DFT results

Q: What does DFT (r2SCAN) give for Hf5O2N5 [C2/m, No. 12]?
A: The energy above the ground-state hull is 60 meV per atom, the cohesive energy (E_coh) is 7.44 eV per atom, the density of states at the Fermi level is 0.08 per eV per atom, the band value of the electronic specific heat coefficient is 2.2 mJ/(mol K²), the theoretical density is 11.86 g/cm3 and the formation enthalpy with spin-orbit coupling is -2.315 eV per atom.